Simulation summary

LiLa4NiO8 [Cmmm] by r2SCAN+U → D_calc 6.85 g/cc, E_hull (compound itself excluded from the hull) -38 meV/atom
TaCuGa [Cmcm] by PBE → D_calc 11.95 g/cc, E_hull (compound itself excluded from the hull) 4 meV/atom, energy of cohesion 4.96 eV atom⁻¹, total DOS at the Fermi energy 0.36 per eV per atom
La2PdAs2 [P6_3/mmc] by r2SCAN+rVV10 → D_calc 7.06 g/cc, E_hull (compound itself excluded from the hull) 3 meV/atom, energy of cohesion 5.38 eV atom⁻¹, total DOS at the Fermi energy 0.13 per eV per atom
holmium chromate(V) (HoCrO4) [I4_1/amd] by PBE → D_calc 5.85 g/cc, E_hull (compound itself excluded from the hull) -44 meV/atom, total DOS at the Fermi energy 0.74 per eV per atom
disodium thiosulfate (Na2S2O3) [Cm] by r2SCAN+rVV10 → D_calc 2.05 g/cc, E_hull (compound itself excluded from the hull) 83 meV/atom, energy of cohesion 4.00 eV atom⁻¹; vs lab value: Na2S2O3 (P21/c): density = 2.3 g/cm³
Ce2V2C3 [C2/m] by r2SCAN → D_calc 6.95 g/cc, E_hull (compound itself excluded from the hull) 20 meV/atom, energy of cohesion 6.19 eV atom⁻¹, total DOS at the Fermi energy 1.00 per eV per atom
LiAgCrO4 [Imma] by r2SCAN → D_calc 4.73 g/cc, E_hull (compound itself excluded from the hull) 42 meV/atom, energy of cohesion 4.37 eV atom⁻¹
CaTl2Sn [P4/mmm] by r2SCAN → D_calc 8.49 g/cc, E_hull (compound itself excluded from the hull) 64 meV/atom, energy of cohesion 2.69 eV atom⁻¹, total DOS at the Fermi energy 0.54 per eV per atom
La2C2I [C2/c] by r2SCAN → D_calc 5.90 g/cc, E_hull (compound itself excluded from the hull) 36 meV/atom, energy of cohesion 5.74 eV atom⁻¹, total DOS at the Fermi energy 0.42 per eV per atom
AgHgSbSe4 [I-4] by r2SCAN+rVV10 → D_calc 6.48 g/cc, energy of cohesion 2.65 eV atom⁻¹
Rb3Mg2PbBi3 [Cmme] by r2SCAN+rVV10 → D_calc 5.59 g/cc, energy of cohesion 2.37 eV atom⁻¹
zirconium nitride bromide (ZrNBr) [P2_13] by r2SCAN+rVV10 → D_calc 6.00 g/cc, energy of cohesion 5.64 eV atom⁻¹
Ca5Ge3 [I4/mcm] by PBE → D_calc 3.13 g/cc, E_hull (compound itself excluded from the hull) -1 meV/atom, energy of cohesion 3.22 eV atom⁻¹, total DOS at the Fermi energy 0.43 per eV per atom; vs lab value: density = 3.16 g/cm³ (Cr5B3 type, single crystal, X-ray density)
NaAlTe2 [I4/mcm] by r2SCAN+rVV10 → D_calc 4.42 g/cc, E_hull (compound itself excluded from the hull) -5 meV/atom, energy of cohesion 3.28 eV atom⁻¹
Sn2SbTe [R-3m] by r2SCAN → D_calc 6.69 g/cc, E_hull (compound itself excluded from the hull) 55 meV/atom, energy of cohesion 2.92 eV atom⁻¹, total DOS at the Fermi energy 0.59 per eV per atom
Bi2MoO5I2 [Amm2] by r2SCAN+rVV10 → D_calc 6.34 g/cc, E_hull (compound itself excluded from the hull) 105 meV/atom, energy of cohesion 4.19 eV atom⁻¹
Mg2IrH4 [Imm2] by r2SCAN → D_calc 5.72 g/cc, energy of cohesion 3.17 eV atom⁻¹, total DOS at the Fermi energy 0.185 per eV per atom
Mn3Cl2 [R-3m] by r2SCAN+rVV10 → D_calc 4.04 g/cc, E_hull (compound itself excluded from the hull) 271 meV/atom, energy of cohesion 3.33 eV atom⁻¹, total DOS at the Fermi energy 0.27 per eV per atom
LiBi3O4I2 [Amm2] by r2SCAN+rVV10 → D_calc 7.68 g/cc, E_hull (compound itself excluded from the hull) -39 meV/atom, energy of cohesion 3.69 eV atom⁻¹
RhPt4Ga3 [Pbam] by PBE → D_calc 15.09 g/cc, E_hull (compound itself excluded from the hull) 2 meV/atom, energy of cohesion 5.03 eV atom⁻¹, total DOS at the Fermi energy 0.25 per eV per atom
Li5Cr3O8 [P1] by r2SCAN+U → D_calc 3.94 g/cc
SrNi2F6 [I-42m] by r2SCAN → D_calc 4.43 g/cc, energy of cohesion 4.69 eV atom⁻¹
PuCr2B6 [Immm] by r2SCAN → D_calc 8.41 g/cc, E_hull (compound itself excluded from the hull) -42 meV/atom, energy of cohesion 5.83 eV atom⁻¹, total DOS at the Fermi energy 0.33 per eV per atom
Pt3Sb [I4/mmm] by r2SCAN → D_calc 17.42 g/cc, total DOS at the Fermi energy 0.14 per eV per atom
SrGdVO4 [I4mm] by r2SCAN → D_calc 6.65 g/cc, E_hull (compound itself excluded from the hull) 24 meV/atom, energy of cohesion 6.29 eV atom⁻¹, total DOS at the Fermi energy 0.13 per eV per atom
Li10Be2O7 [P-1] by PBE → D_calc 2.09 g/cc, energy of cohesion 4.38 eV atom⁻¹
YGe2OBr3 [P-3m1] by r2SCAN → D_calc 4.39 g/cc, E_hull (compound itself excluded from the hull) 44 meV/atom, energy of cohesion 4.27 eV atom⁻¹
Mg(OH)2·H2O [C2] by r2SCAN+rVV10 → D_calc 2.05 g/cc, energy of cohesion 4.02 eV atom⁻¹
Ta3C2 [R-3m] by r2SCAN → D_calc 14.81 g/cc, energy of cohesion 8.53 eV atom⁻¹, total DOS at the Fermi energy 0.245 per eV per atom
CsSnF3 [P213] by PBE → D_calc 3.61 g/cc, E_hull (compound itself excluded from the hull) 27 meV/atom, energy of cohesion 3.97 eV atom⁻¹
iridium disulphide (IrS2) [Pbcn] by r2SCAN → D_calc 8.48 g/cc, E_hull (compound itself excluded from the hull) 111 meV/atom, energy of cohesion 4.75 eV atom⁻¹, total DOS at the Fermi energy 0.64 per eV per atom; vs lab value: IrS2 (Pnma): density = 8.43 g/cm³ (298 K), cohesive energy = 4.77 eV per atom
gallium orthoniobate (GaNbO4) [C2/m] by r2SCAN → D_calc 5.04 g/cc, E_hull (compound itself excluded from the hull) -11 meV/atom, energy of cohesion 6.00 eV atom⁻¹